DFT results

Crystal	Symmetry	Theory	Result
Cu₂KAsBr₆	R3̄	DFT-HSE06	calculated least direct gap 3.00 eV; calculated band gap with spin-orbit coupling 2.87 eV
Co₂MnO₆H	Pnma	DFT-HSE06	calculated least direct gap 1.34 eV